Calculations on NaLi2MoO3F3 (space group R3) with CHGNet 0.3.0 (machine-learned potential) yield a volume of the unit cell (hexagonal axes, 30 atoms) of 356.7 Å³.
With HSE06, we obtain for RaCd2P2 (space group P-3m1) a unit-cell volume (Z = 1) of 133.5 Å³.